| Formula | Space group | System | Method | Remark | Result |
|---|---|---|---|---|---|
| Nd2(C3H2O6)3·6H2O | R32 | - | r2SCAN and r2SCAN+rVV10 | - | largest component of the Pockels tensor 1.24 pm/V; largest product of the cubed refractive index and the Pockels coefficient 4.60 pm/V; maximum n³r/ε with ε along the applied field 0.91 pm/V |
| Au3Ag8 | C2/m | - | DFT (r2SCAN) | - | occupation n_4d per Ag atom 9.9; occupied Ag 4d band center relative to the Fermi level -4.69 eV; occupation n_5d per Au atom 9.8; occupied Au 5d band center relative to the Fermi level -4.32 eV |
| GaN | - | gallium vacancy defect next to a magnesium-for-gallium substitution (VGa–MgGa) | hybrid DFT (HSE06) | Mg_Ga–v_Ga can rearrange into a lower defect | ε(−1/−2) − Ev 1.67 eV; Ec − ε(−1/−2) 1.53 eV; ε(−2/−3) − Ev 2.19 eV; Ec − ε(−2/−3) 1.00 eV |
| CuV2O6 | C2 | - | r2SCAN+U | the magnetic order is undecided | total magnetic moment per atom 0.11 Bohr magnetons per atom |